{"compound": "Ra2NiCoS4", "space_group": "P4mm", "method": "r2SCAN", "maximum ρλ over the transport axes [×10⁻¹⁶ Ω m²]": 260}
{"compound": "LaCo2Al5", "space_group": "No. 71", "method": "r2SCAN", "maximum ρλ over the transport axes [×10⁻¹⁶ Ω m²]": 22.6}
{"compound": "ZrVTe4", "space_group": "No. 10", "method": "r2SCAN+rVV10", "maximum ρλ over the transport axes [×10⁻¹⁶ Ω m²]": 54.3, "degree of transport spin polarisation [%]": -22}
{"compound": "Mn2Au6Ga", "space_group": "No. 136", "method": "r2SCAN", "maximum ρλ over the transport axes [×10⁻¹⁶ Ω m²]": 15.7, "degree of transport spin polarisation [%]": 42}